tetragonal Al2 As1 Sb1 (I-42d) by GAM -> elastic constant C13 35.23 GPa, elastic constant C33 84.78 GPa, elastic constant C44 43.63 GPa, Poisson's ratio (Hill average) 0.225, Vickers hardness (empirical estimate) 5.274 GPa
tetragonal Hg1 S1 Se2 Zn2 (I-4m2) by DFT (PBEsol) -> elastic constant C13 55.48 GPa, elastic constant C33 85.49 GPa, elastic constant C44 31.67 GPa, Poisson's ratio (Hill average) 0.339, longitudinal speed of sound in a polycrystal 3.921 km/s, transverse speed of sound in a polycrystal 1.935 km/s
tetragonal As3 Ga2 In4 P3 (P-4m2) by r2SCAN meta-GGA -> elastic constant C13 51.15 GPa, elastic constant C33 103.3 GPa, elastic constant C44 46.59 GPa, Poisson's ratio (Hill average) 0.271, Vickers hardness (empirical estimate) 5.533 GPa, longitudinal speed of sound in a polycrystal 4.805 km/s
tetragonal Pb1 Pt2 Si1 Ti2 (P-4m2) by DFT (PBEsol) -> elastic constant C13 126.9 GPa, elastic constant C33 215.8 GPa, elastic constant C44 69.03 GPa, Poisson's ratio (Hill average) 0.331, longitudinal speed of sound in a polycrystal 4.671 km/s, transverse speed of sound in a polycrystal 2.345 km/s